Simulation summary

Formula & Space group & Functional & Result \\
\hline
tau-Ti$_{3}$Ni$_{20}$B$_{6}$ & - & DFT-r2SCAN & cell volume V (Z = 4) 1134 Å³; volume per atom 9.780 Å³ \\
SiGe & Ama2 & DFT-PBE & unit cell volume (16 atoms) 351.4 Å³; volume per atom 21.96 Å³ \\
Li2GeF6 & P-31m & r2SCAN+rVV10 & unit cell volume 85.14 Å³; number of formula units Z 1 \\
ordered ZnS$_{0.4}$Se$_{0.4}$Te$_{0.2}$ & R3m & DFT-PBEsol & unit cell volume (hexagonal axes, 30 atoms) 545.7 Å³ \\
Hf$_{3}$ZrSi$_{2}$N$_{2}$ & Pm & DFT-PBE & unit cell volume 120.4 Å³; number of formula units Z 1 \\
BePb$_{4}$SSe$_{4}$ & R3m & OFR2 & volume of the unit cell (hexagonal axes, 30 atoms) 928.5 Å³ \\
Ra3Ga2O5F2 & I4/mmm & DFT-r2SCAN & cell volume V 375.4 Å³; number of atoms in the cell 24 \\
Li$_{2}$ZnSnS$_{2}$Se$_{2}$ & C2 & DFT-PBEsol & cell volume (Z = 2) 356.7 Å³; volume per atom 22.30 Å³ \\
Ti$_{3}$Fe$_{2}$Rh & P4/mmm & DFT-r2SCAN & unit-cell volume 82.44 Å³; number of atoms in the cell 6 \\
SrZnSi & P63/mmc & r2SCAN-L & cell volume 141.6 Å³; number of formula units Z 2 \\
OsPS & P2$_{1}$/c & DFT-r2SCAN & volume of the conventional unit cell 182.2 Å³; number of formula units Z 4 \\
ScInAlGaN4 & Cm & PET-OMat-S (machine-learned potential) & volume of the conventional unit cell 173.8 Å³; number of formula units Z 2 \\